{"formula": "GaF3", "sg": "R-3c", "case": "Si on Ga's site", "xc": "r2SCAN with HSE06 band edges", "remark": "further charges may be stable", "luminescence band width at 300 K for capture of a hole by the defect with charge 0 [eV]": 0.92}
{"formula": "H6LiNa2Rh", "sg": "No. 164", "xc": "DFT (r2SCAN)", "softest optical mode frequency at q = 0 (negative if unstable) [1/cm]": 135.0}
{"formula": "Y4N2SeS2", "sg": "C2/m", "case": "at 300 K", "xc": "DFT (r2SCAN)", "frequency at which the normalised accumulated lattice thermal conductivity for 100 nm crystallites reaches 50% [1/cm]": 85, "frequency at which the normalised accumulated lattice thermal conductivity for 100 nm crystallites reaches 90% [1/cm]": 200}
{"formula": "In4Se3S", "sg": "Pmn21", "xc": "r2SCAN+rVV10 shifted to the HSE06 gap", "calculated excess of the optical onset over the energy gap [eV]": 0.73, "photon energy hν at the 10 per micron onset of direct absorption [eV]": 2.39, "direct absorption coefficient at 589 nm [per μm]": 6.8, "theoretical maximum power conversion efficiency of a 0.5 μm thick solar cell from direct absorption [%]": 14.6}